Simulation summary

crystal & symmetry & case & theory & result \\
\hline
GaNbO4 & C2/m & holes & HSE06 + spin-orbit coupling & Seebeck coefficient at 900 K and a carrier concentration of 1e+18 cm⁻³ 844 μV/K; Seebeck coefficient at 900 K and a carrier concentration of 1e+19 cm⁻³ 646 μV/K; Seebeck coefficient at 900 K and a carrier concentration of 1e+20 cm⁻³ 447 μV/K; Seebeck coefficient at 900 K and a carrier concentration of 1e+21 cm⁻³ 250 μV/K \\
RbNp$_{2}$F$_{11}$ & Ibam, orthorhombic & - & r2SCAN+U & E_above_hull 18 meV atom⁻¹; calculated density 4.33 g/cm^3 \\